Calculated properties

| Formula | Space group | System | Theory | Remark | Result |
|---|---|---|---|---|---|
| BaGa2GeO6 | No. 148 | R-3 configuration, 33% heteroatomic pairs | TM | doubtful: it includes the strain energy of another functional's geometry | total energy minus that of the R-3 configuration in which 67% of pairs are unlike 83.62 meV per atom |
| AlSiO3(OH) | No. 14 | - | r2SCAN+rVV10 | - | volume 7.6 A^3/atom |
| YGaSe2 | No. 166 | - | WC | - | mh* (harmonic average over directions) 0.207 m_0; Hill-averaged shear modulus GH 29.16 GPa; isotropic Young's modulus in the Voigt–Reuss–Hill (VRH) scheme 72.00 GPa; stiffness matrix element C11 84.01 GPa; stiffness matrix element C12 21.46 GPa |
| CsCdPuSe3 | No. 63 | - | HSE | - | computed Eg 2.17 eV |
| La2PdPt4Al3 | No. 115 | - | r²SCAN | - | average partial charge on lanthanum by Bader partitioning 1.63 e; average partial charge on palladium by Bader partitioning -0.56 e; average partial charge on platinum by Bader partitioning -1.99 e; average partial charge on aluminum by Bader partitioning 1.76 e |
| La8IrPt2 | No. 12 | - | r²SCAN | - | computed Eg 0.00 eV |
| amorphous 83SiO2-17BaO (mol%) | - | - | r2SCAN+rVV10 | a learned potential made the glass | ρ 2.93 g/cm^3 |
| RbEuPS4 | No. 11 | - | r2SCAN+rVV10 shifted to the HSE06 gap | - | index of refraction at 589 nm for light polarized 34° from the c-axis 2.13; 589 nm refractive index along an indicatrix axis inclined at 15° to a 2.24; nb(589 nm) 2.26 |
| FeIn(AsO4)2 | No. 119 | - | r2SCAN+U and HSE06 | - | maximum longitudinal piezoelectric stress coefficient 0.27 C m⁻²; highest longitudinal piezoelectric charge constant d 2.3 pC/N; largest shear piezoelectric modulus d 7.5 pC/N; abs(dh) 0.0 pC/N; highest longitudinal piezoelectric coefficient g 15.1 mV m/N; largest squared thickness coupling factor 0.2 % |
| LaAgCdAs2 | No. 156 | - | HSE | - | computed lowest direct bandgap 1.04 eV; computed band gap including spin-orbit coupling 0.97 eV |
| MnHfTiO6 | No. 102 | - | r2SCAN+U and HSE06 | - | maximum TSM electromechanical coupling k² 0.0 %; maximum e31,f 0.05 C m⁻²; largest energy harvesting figure of merit e31,f²/ε 0.01 GPa |
| PtGeSi | P21/c | - | r²SCAN | - | Pt 5d electron count per atom (filled states) 8.9; occupied Pt 5d band center relative to the Fermi level -4.26 eV; Ge 4s electron count per atom (filled states) 1.5; occupied Ge 4s band center relative to the Fermi level -8.18 eV; Ge 4p electron count per atom (filled states) 2.6; occupied Ge 4p band center relative to the Fermi level -3.21 eV |